Simulation summary

CdGaWO5 (C2/c) by r2SCAN+U => average volume per atom 13.3 Å³/atom
Rb2ZnPH (P2_1/m) by r2SCAN+rVV10 => average volume per atom 26.4 Å³/atom
Pb3STe2 (C2/m) by PBEsol => Voigt–Reuss–Hill shear modulus 28.10 GPa, Hill Young's modulus E_H 70.81 GPa, Poisson's ratio from the Hill-averaged bulk and shear moduli 0.260, v_L (polycrystal) 3.247 km s⁻¹, transverse sound velocity v_t of the polycrystalline aggregate 1.850 km s⁻¹, Debye temperature from elastic constants 195.6 K
MgAs4 (100)/HfS2 (0001) by r2SCAN+rVV10 with HSE06 band edges => E_v(MgAs4) - E_v(HfS2) 1.15 eV, E_c(MgAs4) - E_c(HfS2) 0.711 eV
Cs2AlF6 (Fm-3m) by r²SCAN => mean net atomic charge of Cs from Bader analysis 0.94 e, mean net atomic charge of Al from Bader analysis 2.63 e, mean net atomic charge of F from Bader analysis -0.75 e
V4W3Fe (P4/mmm) by r2SCAN + SOC => anisotropy constant K -1.79 MJ/m³, magnetocrystalline anisotropy (MCA) -0.42 meV per magnetic atom
Sm2CoGa8 (P4/mmm) by r²SCAN => C11 164 GPa, C12 43.7 GPa, C13 42.9 GPa, C33 162 GPa, C44 48.0 GPa, C66 49.6 GPa
HfPb (Cmcm) by r²SCAN (remark: doubtful) => average volume per atom 24.4 Å³/atom
ordered Mg0.75Hg0.25Te (P-43m) by PET-OMAD-S (machine-learned potential) => Voigt–Reuss–Hill shear modulus 8.61 GPa, Hill Young's modulus E_H 24.05 GPa, c11 45.07 GPa, c12 35.66 GPa, c44 12.89 GPa, Poisson's ratio from the Hill-averaged bulk and shear moduli 0.397
Gd2CF2 (P-3m1) by r²SCAN => F 2p PDOS per atom integrated over occupied states 5.5, occupied F 2p band center relative to the valence band maximum -6.53 eV
orthorhombic bismuth orthotantalate, N(O) defect, site 8e at 0.08 0.1 0.91 by r2SCAN with HSE06 band edges (remark: further charges may be stable) => spectral width of the emission at T = 300 K (e⁻ capture, initial q = 0) 0.66 eV
amorphous Al52Si48 oxide by r2SCAN+rVV10 (remark: a learned potential made the glass) => ⟨Z*⟩ of Al 2.71 e, ⟨Z*⟩ of O -1.69 e, ⟨Z*⟩ of Si 3.19 e
Co2NiAg(110) surface (P4mm), 3.7 Å film by GAM => N(E) within ~0.2 eV of E_F 1.179 states/eV per atom, spin polarization near the Fermi level -73.11 %, largest atomic spin magnetic moment 1.945 Bohr magnetons
CuInCr4Te8 (F-43m) by r2SCAN+rVV10 => density of states at the Fermi level with spin-orbit coupling 0.10 per eV per atom
GdTb(PO4)2 (I-4m2) by r2SCAN shifted to the HSE06 gap => refractive index in the long-wavelength limit 1.69, clamped-ion dielectric permittivity ε(∞) 2.87, real refractive index (589 nm) 1.70, optical anisotropy Δn in the long-wavelength limit 0.067, double refraction for 589 nm light 0.069, Abbe coefficient 90
MgZn3S3Se (Amm2) by r2SCAN+rVV10 => average volume per atom 20.9 Å³/atom
PdPt2Au (R-3m) by r²SCAN => L* (CIELAB colour) 87, colour parameter a* 1, CIELAB b* 3, chroma in the CIE L*a*b* colour space 3
LaCo4Si (Cmmm) by PBEsol => average volume per atom 13.5 Å³/atom
Cs2AlPu3O12 (R-3m) by HSE06 => calculated bandgap 2.60 eV
Sr2CaMgSe4 (P2/m), at 600 K by r2SCAN+rVV10 => κ_lat 1.5 W/(m·K), lattice thermal conductivity κ_l in the absence of isotopic disorder 1.5 W/(m·K), phonon thermal conductivity for a grain size of 100 nm 1.2 W/(m·K), thermal diffusivity of the lattice 0.97 mm²/s, isochoric heat capacity Cv 1.54 MJ/(m³ K), anharmonic phonon linewidth as a percentage of phonon frequency (weighted by heat capacity) 7.7
CsPN2 (Cmce) by r²SCAN => E_f -0.66 eV/atom
GdAg15Al7[BO3(OH)](BO4)7 (P1) by r²SCAN => density ρ 6.09 g/cm³
Fe2Rh (I4/mmm) by r²SCAN => zz component of the Fe electric-field-gradient tensor in its principal axis system -0.07 ×10²¹ V/m², η of the EFG at Fe 0.00, zz component of the Rh electric-field-gradient tensor in its principal axis system 1.31 ×10²¹ V/m², η of the EFG at Rh 0.00
CaAl2P2 (P6_3/mmc), at 600 K by r²SCAN => phonon frequency at 50% of cumulative κ_lat (grain size 100 nm) 132 cm⁻¹, phonon frequency at 90% of cumulative κ_lat (grain size 100 nm) 224 cm⁻¹